Computed values

When NiGaO3 (Ibca) is calculated with r2SCAN+U, the calculated VBM–CBM gap is 0.2 eV.
When β-Ge3N4 (P63/m) is calculated with HSEsol, the calculated VBM–CBM gap is 3.9 eV.
When NaAgXeO2 (P-1) is calculated with DFT (r2SCAN), the calculated VBM–CBM gap is 1.0 eV.
When a (100)-oriented slab of RhAs (rhodium monoarsenide) (film thickness ~11 Å) is calculated with hybrid DFT (HSE06), the calculated VBM–CBM gap is 0.0 eV.
When HfZrO4 (hafnium zirconate) (P-1) (start: r²SCAN) is calculated with GW (G0W0 from r2SCAN), the calculated VBM–CBM gap is 5.8 eV.
When MgCo4(P2O7)4 (P1) is calculated with hybrid DFT (HSE06), the calculated VBM–CBM gap is 1.0 eV.
We ran r2SCAN-L on Mg2Cd4S3Se3 (P3m1) (external pressure of 3 GPa) and found that its calculated VBM–CBM gap is 1.5 eV.
When perovskite dysprosium cobaltate is calculated with hybrid DFT (HSE06) (remark: 4f levels left out), the calculated VBM–CBM gap is 3.1 eV.